sodium iron niobium selenide NaFeNbSe3 (P2_1/m) by r²SCAN -> stiffness matrix element C46 9.9 GPa
Y6PtAs2S3 (C2/m) by r²SCAN -> stiffness matrix element C11 167 GPa, stiffness matrix element C12 36.9 GPa, stiffness matrix element C13 39.1 GPa, stiffness matrix element C22 151 GPa, stiffness matrix element C23 70.5 GPa, stiffness matrix element C33 146 GPa
terbium telluride Tb2Te3 (Fddd) by r2SCAN+rVV10 -> stiffness matrix element C11 57.0 GPa, stiffness matrix element C12 15.7 GPa, stiffness matrix element C13 26.0 GPa, stiffness matrix element C22 86.4 GPa, stiffness matrix element C23 12.8 GPa, stiffness matrix element C33 72.1 GPa
C12H12F4O8Zn (P-1) by r2SCAN+rVV10 -> stiffness matrix element C24 -2.9 GPa, stiffness matrix element C25 1.7 GPa, stiffness matrix element C26 -4.8 GPa, stiffness matrix element C34 9.0 GPa, stiffness matrix element C35 -12.9 GPa, stiffness matrix element C36 -9.5 GPa
Sc6AsN2S3 (C2/m) by r²SCAN -> stiffness matrix element C11 211 GPa, stiffness matrix element C12 48.8 GPa, stiffness matrix element C13 71.0 GPa, stiffness matrix element C22 238 GPa, stiffness matrix element C23 78.4 GPa, stiffness matrix element C33 212 GPa
magnesium cobalt aluminum oxide Mg14CoAlO16 (Pmmm) by r2SCAN+U -> stiffness matrix element C11 310 GPa, stiffness matrix element C12 101 GPa, stiffness matrix element C13 97.8 GPa, stiffness matrix element C22 307 GPa, stiffness matrix element C23 96.9 GPa, stiffness matrix element C33 312 GPa
titanium palladium phosphide TiPdP (Pnma) by r²SCAN -> stiffness matrix element C11 229 GPa, stiffness matrix element C12 141 GPa, stiffness matrix element C13 124 GPa, stiffness matrix element C22 219 GPa, stiffness matrix element C23 137 GPa, stiffness matrix element C33 292 GPa
Y4SnPS2 (P2/m) by r²SCAN -> stiffness matrix element C44 62.8 GPa, stiffness matrix element C55 63.1 GPa, stiffness matrix element C66 54.3 GPa, stiffness matrix element C15 -18.2 GPa, stiffness matrix element C25 14.8 GPa, stiffness matrix element C35 4.2 GPa